crystal; symmetry; system; method; result; experiment
marcasite-type OsP2; Pnnm; on the r2SCAN structure; B3LYP; computed electronic band gap 1.80 eV; optical gap 1.2 eV (ceramic, 298 K, diffuse reflectance)
Ga3Co4Ni4O16; P-4m2; -; DFT-r2SCAN; formation energy -1.44 eV per atom; -
Ba2AuAs; R-3m; -; r2SCAN+rVV10; volume per atom 36.9 A^3/atom; -
Hg3Sb2At2; P-1; 121Sb Mössbauer effect; r2SCAN+rVV10; "Sb Mössbauer isomer shift with respect to InSb -2.20 mm/s; eQV_zz(Sb) 7.82 mm/s; antimony electric field gradient (V_zz) -17.8 ×10²¹ V/m²; η_Q(Sb) 0.74"; -